Simulation summary

crystal	space group	method	result
Y2Ga3Al3(BO3)8	P1, triclinic	hybrid DFT (HSE06)	unit-cell volume 371.2 Å³; number of formula units Z 1; volume per atom 9.280 Å³
iron arsenide (FeAs)	F-43m, cubic	DFT (r2SCAN)	unit-cell volume (8 atoms) 140.8 Å³
AuVTe4	P2/m, monoclinic	r2SCAN+rVV10	unit-cell volume (6 atoms) 166.7 Å³; volume per atom 27.78 Å³
Cs3TlO2	Pmmn	r2SCAN+rVV10	unit-cell volume (12 atoms) 369.7 Å³